{"formula": "F-43m AlSb(110) on P21/m PbTi3O7(100)", "xc": "r2SCAN+rVV10", "interface separation energy [J/m2]": 0.558, "closest atomic contact across the interface [Å]": 1.77, "interfacial dipole shift [eV]": 0.950}
{"formula": "P6₃/mmc NiAs(101̄0) on Fm3̄m NaCl(100)", "xc": "r2SCAN+rVV10", "remark": "this method failed a lab check: work of separation", "interface separation energy [J/m2]": 0.260}
{"formula": "P2/c ZnWO₄(010) on P4₂/mnm SnO₂(100), lattice match 2", "xc": "r2SCAN+rVV10", "interface separation energy [J/m2]": 0.890, "closest atomic contact across the interface [Å]": 1.94, "interfacial dipole shift [eV]": -1.08}
{"formula": "I4̄2d CuInSe₂(110) on P4̄m2 InGaP₂(112) [zincblende (110)], lattice match 2", "xc": "r2SCAN+rVV10", "interface separation work (W_sep) [J/m2]": 1.44, "minimum atom–atom separation across the interface [Å]": 2.21, "potential step due to the interface dipole [eV]": 0.09}
{"formula": "P6₃/mcm Sc₅Ge₃(101̄0) on R3̄ CaSnO₃(011̄2)", "xc": "r2SCAN+rVV10", "remark": "this method failed a lab check: work of separation", "interface separation energy [J/m2]": 3.04}
{"formula": "Pm3̄m TbZn(110) on C222₁ Y₃TaO₇(100)", "xc": "r2SCAN+rVV10", "remark": "this method failed a lab check: work of separation", "interface separation energy [J/m2]": 1.68}
{"formula": "Rh(001) on N-ended Ta₂N(0001)", "xc": "r2SCAN+rVV10", "remark": "this method failed its lab check", "work of interfacial separation per unit area [J/m2]": 3.21, "effective work of adhesion min(W_sep, 2γ_metal) [J/m2]": 3.21, "contact angle [°]": 88}
{"formula": "P6₃/mmc Ho(0001) on P6₃mc GaN(0001)B, lattice match 3", "xc": "r2SCAN+rVV10", "remark": "this method failed a lab check: work of separation", "interface separation energy [J/m2]": 4.07}